Calculated properties

Ta0.5Hf0.5Al3 (#139), disordered solid solution; DFT-r2SCAN; energy of formation: -0.40 eV/atom